Calculated properties

Compound & Symmetry & Method & Result \\
\hline
cubic CsHgBr$_3$ & Pm$\bar{3}$m, no. 221 & r²SCAN+rVV10 & field gradient Vzz (Cs) 0.00 ×10²¹ V/m²; field gradient Vzz (Hg) 0.00 ×10²¹ V/m²; field gradient Vzz (Br) 37.4 ×10²¹ V/m²; field gradient's asymmetry (Br) 0.00; quadrupole coupling size (Br) 279 MHz; highest NQR line (Br) 140 MHz \\
Ag2GeTe4 & I-42m & r²SCAN+rVV10 & field gradient Vzz (Ag) -3.50 ×10²¹ V/m²; field gradient's asymmetry (Ag) 0.00; field gradient Vzz (Ge) -0.04 ×10²¹ V/m²; field gradient's asymmetry (Ge) 0.00; quadrupole coupling size (Ge) 0.204 MHz; highest NQR line (Ge) 0.034 MHz \\
tetragonal CsTl$_2$HgCl$_5$ & I4/mcm, no. 140 & r²SCAN+rVV10 & field gradient Vzz (Cs) -1.74 ×10²¹ V/m²; field gradient's asymmetry (Cs) 0.00; quadrupole coupling size (Cs) 0.144 MHz; highest NQR line (Cs) 0.031 MHz; field gradient Vzz (Tl) -7.56 ×10²¹ V/m² \\
triclinic Nd$_2$Cu(SO$_4$)$_2$(TeO$_3$)$_2$ & P$\bar{1}$, no. 2 & r²SCAN+U & field gradient Vzz (Cu) -18.2 ×10²¹ V/m²; field gradient's asymmetry (Cu) 0.27; quadrupole coupling size (Cu) 96.6 MHz; highest NQR line (Cu) 48.9 MHz; field gradient Vzz (Te) -49.0 ×10²¹ V/m²; field gradient's asymmetry (Te) 0.18 \\